DFT results

| Crystal | Space group | Case | experimental value | Method | Remark | Result |
|---|---|---|---|---|---|---|
| Cl6 Cs1 W1 | #148 | - | Cl6 Cs1 W1 (C2/c): density = 3.82 g/cm³ (single crystal) | r2SCAN+U+rVV10 | - | energy above the hull (EAH) 8 meV per atom; mass per unit volume 3.95 g/cm^3 |
| Pb2(SO4)F2 | C2/c | F vacancy, in the growth that favours it most | - | r2SCAN with HSE06 band edges | further charges may be stable | E$_f$(q = +1, E$_F$ = E$_{VBM}$) -1.72 eV; E$_f$(q = 0, E$_F$ = E$_{VBM}$) 1.71 eV; E$_f$(q = -1, E$_F$ = E$_{VBM}$) 4.93 eV |
| Br2 Cl2 Re1 | #12 | - | - | r2SCAN+rVV10 | - | abs(m$_{spin}$) on Re (SOC) 1.01 μB |
| Fe1 Ru3 (10$\bar{1}$0) | #194 | - | - | r2SCAN meta-GGA | - | E$_{surf}$ 2.76 J m-2 |
| Ag1 Cu1 Li4 | #38 | - | - | HISS | - | cell volume per atom 16.0 Å³/atom |
| InGa3AsBi3 | R3m | - | - | PET-OMAD-S (machine-learned potential) | - | lowest optical phonon frequency at Γ (imaginary shown as negative) 18.67 1/cm |
| Ag1 K3 Te4 | #71 | - | - | r2SCAN+rVV10 | - | V$_{zz}$(Ag) 10.3 ×10²¹ V/m²; EFG asymmetry parameter η at the Ag site 0.25; V$_{zz}$(Te) 61.0 ×10²¹ V/m²; EFG asymmetry parameter η at the Te site 0.72 |
| La2RhCuAu | P21/m | - | - | r2SCAN meta-GGA | - | elastic stiffness C11 69.1 GPa; elastic stiffness C12 63.5 GPa; elastic stiffness C13 60.8 GPa; elastic stiffness C22 106 GPa; elastic stiffness C23 56.4 GPa; elastic stiffness C33 81.4 GPa |
| Ba5As2OS | Cmc21 | electrons | - | r2SCAN+SOC | The undoped crystal's own electrons and holes change the coefficient by 10 μV/K or more up to 10¹⁸ per cm³ at 900 K, and the second set's often at heavier doping and lower temperature too. Those values hang on the gap, and on giving electrons and holes the same relaxation time. r2SCAN usually makes a gap too narrow. HSE06 gives these bands a gap of 1.12 eV | Seebeck coefficient α for a doping density of 1e+18/cm³ at 600 K -507 μV K⁻¹; Seebeck coefficient α for a doping density of 1e+19/cm³ at 600 K -312 μV K⁻¹; Seebeck coefficient α for a doping density of 1e+20/cm³ at 600 K -134 μV K⁻¹ |
| Nb$_5$Sb$_4$ deposited on SiGe (110) | - | - | - | r2SCAN meta-GGA | - | interfacial energy 0.76 J m-2 |
| Cr(NH3)F3 | Aem2 | - | - | r2SCAN+U+rVV10 shifted to the HSE06 gap | - | RI at 589 nm (along a) 1.56; index of refraction along b at a wavelength of 589 nm 1.56; index of refraction along c at a wavelength of 589 nm 1.61 |
| Cs2Yb2SbP | P4mm | - | - | r2SCAN+rVV10 | - | C$_{abs}$/V of a small sphere in water (400–700 nm) 5.1 μm²/μm³; C$_{abs}$/V of a small sphere in water (700–1350 nm) 5.3 μm²/μm³ |
| RaCuCmO2(BO3) | P4bm | - | - | r2SCAN meta-GGA | - | formation enthalpy -2.62 eV atom⁻¹ |
| Mg1 Na6 S4 | #186 | $\mathrm{Ca_{Na}}$ center, direct coordinates 0.47 0.53 0.33, Wyckoff symbol 6c | - | r2SCAN with HSE06 band edges | - | (+/0) defect level above the top of the valence band 3.49 eV; (+/0) defect level below the bottom of the conduction band 0.07 eV |
| B1 Rb1 S3 | #14 | $\mathrm{F_{S}}$ center, Wyckoff 4e, x = 0.06, y = 0.7, z = 0.87 | - | r2SCAN with HSE06 band edges | further charges may be stable | ZPL energy for electron capture by the +1 charge state 2.09 eV; classical activation energy for non-radiative electron capture by a centre of charge +1 0.05 eV |
| CuZn3Al12 | P4/mmm | - | - | r2SCAN meta-GGA | - | 3d-projected local density of states at the Fermi level per eV per copper atom 0.13; 3d-projected local density of states at the Fermi level per eV per zinc atom 0.019; 3p-projected local density of states at the Fermi level per eV per aluminum atom 0.26 |
| rock-salt ZrC | Fm-3m | F substituting for C, 1 in 16 | - | r2SCAN meta-GGA | - | density of states N(E) averaged over approximately E$_F$ ± 0.4 eV 0.200 states/eV per atom |
| C1 Cs1 Er6 I12 | #148 | - | - | r2SCAN+rVV10 | 4f levels left out; 4f moments left out | band gap pressure coefficient -42.6 meV/GPa; calculated hydrostatic deformation potential of the gap (dE_g/dlnV) 0.98 eV; calculated derivative of the smallest direct gap with respect to ln V 0.92 eV; log-log slope of magnetic moment versus volume 0.43; bulk modulus 22.9 GPa |
| Hg2 Si1 Te4 | #121 | - | - | r2SCAN meta-GGA | - | cell volume per atom 34.7 Å³/atom |
| I1 In2 O8 Tl1 | #65 | - | - | r2SCAN meta-GGA | - | In 5p electron count per atom (filled states) 0.7; occupied In 5p band center relative to the valence band maximum -3.57 eV; I 5p electron count per atom (filled states) 1.4; occupied I 5p band center relative to the valence band maximum -6.39 eV; O 2p electron count per atom (filled states) 4.9; occupied O 2p band center relative to the valence band maximum -2.29 eV |
| Li1 Nb1 O2 | #160 | $\mathrm{V_{Li}}$ center, optimal growth conditions for forming the defect | - | r2SCAN with HSE06 band edges | - | E$_f$(q = 0, E$_F$ = E$_{VBM}$) 0.59 eV; E$_f$(q = -1, E$_F$ = E$_{VBM}$) 0.64 eV |
| O5 Pb1 Ti2 | #5 | - | - | MACE-MPA-0 (machine-learned potential) | - | formation enthalpy -2.74 eV atom⁻¹ |
| Mg1 Rh1 Ru1 Ti1 | #216 | - | - | r2SCAN meta-GGA | - | ε$_2$^inter(0.5 eV) 50; ε$_2$^inter(0.75 eV) 34; ε$_2$^inter(1 eV) 13; ε$_2$^inter(1.25 eV) 12; ε$_2$^inter(1.5 eV) 25; ε$_2$^inter(2 eV) 17 |
| H2 Li1 O4 P1 | #33 | - | - | GW (G0W0@r2SCAN) | - | calculated E$_g$ 9.57 eV |